BaTa2Se4 (space group Pbcm) was studied in r2SCAN+rVV10, where its crystal density equals 7.81 g cm⁻³, its decomposition energy ΔE$_d$ (compound minus competing phases) equals 32 meV/atom and its cohesive energy equals 5.56 eV atom⁻¹.

SrY$_3$HfN$_5$ (space group P2$_1$/m, No. 11) was studied in r2SCAN, where its crystal density equals 6.90 g cm⁻³, its decomposition energy ΔE$_d$ (compound minus competing phases) equals 16 meV/atom and its cohesive energy equals 6.25 eV atom⁻¹.

Within r2SCAN, CaYNi$_2$Ga$_2$ (space group P4mm, No. 99) is found to have a crystal density of 5.55 g cm⁻³, a decomposition energy ΔE$_d$ (compound minus competing phases) of 57 meV/atom, a cohesive energy of 4.04 eV atom⁻¹ and a D(E$_F$) of 0.85 per eV per atom.

Within PBEsol, CaNb$_2$Tc$_3$ (space group P4/mmm, No. 123) is found to have a crystal density of 8.41 g cm⁻³, a decomposition energy ΔE$_d$ (compound minus competing phases) of 283 meV/atom and a D(E$_F$) of 1.36 per eV per atom.

Mg$_2$Ga$_2$PN$_5$ (space group Pc, No. 7) was studied in r2SCAN+rVV10, where its crystal density equals 4.35 g cm⁻³, its decomposition energy ΔE$_d$ (compound minus competing phases) equals 9 meV/atom and its cohesive energy equals 4.70 eV atom⁻¹.

a-(Al$_2$O$_3$)$_{0.613}$(ZrO$_2$)$_{0.168}$(SiO$_2$)$_{0.151}$(Li$_2$O)$_{0.067}$ was studied in r2SCAN+rVV10 (remark: a learned potential made the glass), where its mass per unit volume equals 3.304 g cm⁻³, its E-modulus equals 140.173 GPa, its ⟨CN_cation⟩ equals 4.608, its average bond length equals 1.849 Å and its formation energy E$_f$ equals -3.196 eV atom⁻¹.

Hf₁₀.₇Ta₉Sr₇.₉Si₆.₉O₆₅.₅ glass was studied in r2SCAN+rVV10 (remark: a learned potential made the glass), where its mass per unit volume equals 6.454 g cm⁻³, its E-modulus equals 79.649 GPa, its ⟨CN_cation⟩ equals 5.831, its average bond length equals 2.147 Å and its formation energy E$_f$ equals -3.333 eV atom⁻¹.

Within r2SCAN+rVV10, a-Ge$_{31}$Si$_{35}$Se$_{34}$ (at.%) (remark: a learned potential made the glass) is found to have a mass per unit volume of 3.995 g cm⁻³, an E-modulus of 55.273 GPa, a mean coordination number ⟨r⟩ of 3.303, an average bond length of 2.394 Å and a formation energy E$_f$ of -0.064 eV atom⁻¹.